We ran MACE-MPA-0 (machine-learned potential) on Ga1 Si1 Sr1 Zn2 (I4mm) and found that its volume of the unit cell is 201.1 Å³ and its number of formula units Z is 2.